First-principles data

Calculations on Li₂FeScO₄ (Imma, #74) with r2SCAN+U yield a magnetic moment of 0.00 μB per formula unit. Calculations on Co₂Ni (P3̄m1, #164) with vdW-DF2 yield a total magnetic moment per formula unit of 3.82 μB.